First-principles data

| Compound | Space group | Theory | Result |
|---|---|---|---|
| In2Co2Ir2FeMn | I222 | DFT-PBEsol | magnetic moment per atom 1.1 μ_B/atom |
| La-Ni-Pd-Sn compound La3NiPd2Sn3 | P-62m | DFT (r2SCAN) | plasma frequency 2.0 eV; RMS Fermi speed 0.40 ×10⁶ m/s; ħω_ln 11 meV; Allen–Dynes root-mean-square phonon frequency ω2 12 meV; electron-phonon coupling constant λ times mean square phonon energy 20 meV²; phonon energy at which the cumulative electron-phonon coupling λ(ω) reaches half its total 11 meV |